First-principles data

According to SevenNet-0 (machine-learned potential), AlGa2InAs4 in Pmm2 has a lowest optical phonon at the zone centre (negative if imaginary) of 52.62 cm⁻¹.

According to hybrid DFT (HSE06), InScSe2 in P63/mmc (ε_biax = +2% in the (0001) plane) has a lowest optical phonon at the zone centre (negative if imaginary) of 35.40 cm⁻¹.

According to DFT (r2SCAN), Sn5Ge2Si3 in R3m has a lowest optical phonon at the zone centre (negative if imaginary) of 31.01 cm⁻¹.

At the HISS level, Zn2SnCdTe4 in C2/m (ε_biax = +3% in the (010) plane) (remark: doubtful: this method may have relaxed the cell to another structure than the given one) shows a lowest optical phonon at the zone centre (negative if imaginary) of -36.47 cm⁻¹.

According to hybrid DFT (HSE06), Mg2Cd4Se3STe2 in C2 has a lowest optical phonon at the zone centre (negative if imaginary) of 42.22 cm⁻¹.

At the PET-MAD-S 1.6 (machine-learned potential) level, GaNaS2 in I-42d shows a lowest optical phonon at the zone centre (negative if imaginary) of 88.10 cm⁻¹.

According to DFT (PBEsol), LaS2 in C2/m (same cell size and shape as LaSe2) has a lowest optical phonon at the zone centre (negative if imaginary) of 56.81 cm⁻¹, a mean electronic relative permittivity of 6.851 and a long-wavelength refractive index (mean over directions) of 2.618.

According to DFT (r2SCAN), CuCd2AlS4 in I-4 (on the lattice of CuHg2AlS4) has a lowest optical phonon at the zone centre (negative if imaginary) of 63.63 cm⁻¹.

At the DFT (r2SCAN) level, Ga2Te5 in I4/m shows a lowest optical phonon at the zone centre (negative if imaginary) of 64.58 cm⁻¹, a mean lattice thermal conductivity at 300 K of 2.776 W/(m K), a lattice thermal conductivity along the c axis at 300 K of 3.990 W/(m K) and a mean lattice thermal conductivity at 300 K with a single isotope of each element of 2.822 W/(m K).

According to DFT (r2SCAN), MoVF6 in R-3 (+2.25% axial strain in the [11-20] direction) has a lowest optical phonon at the zone centre (negative if imaginary) of 120.8 cm⁻¹.

According to SevenNet-l3i5 (machine-learned potential), SnGa2CuSr in Imm2 has a lowest optical phonon at the zone centre (negative if imaginary) of 48.89 cm⁻¹.

According to DFT (PBEsol), Al2PAs in P3m1 (ε_biax = -2.4% in the (0001) plane) has a lowest optical phonon at the zone centre (negative if imaginary) of 79.16 cm⁻¹, a mean lattice thermal conductivity at 300 K of 44.20 W/(m K), a lattice thermal conductivity across the c axis at 300 K of 47.59 W/(m K), a lattice thermal conductivity along the c axis at 300 K of 37.42 W/(m K) and a mean lattice thermal conductivity at 300 K with a single isotope of each element of 44.20 W/(m K).

At the MACE-MPA-0 (machine-learned potential) level, TiW2Ta in Imm2 shows a lowest optical phonon at the zone centre (negative if imaginary) of 126.1 cm⁻¹.

According to LDA+U, Cd2BeS3 in P-3m1 has a lowest optical phonon at the zone centre (negative if imaginary) of -183.3 cm⁻¹.

At the SevenNet-0 (machine-learned potential) level, La2RhNiB2N2 in P-4m2 shows a lowest optical phonon at the zone centre (negative if imaginary) of 81.06 cm⁻¹.

According to DFT (r2SCAN), Bi2Ru2ZrHf in P-4m2 has a lowest optical phonon at the zone centre (negative if imaginary) of 67.99 cm⁻¹.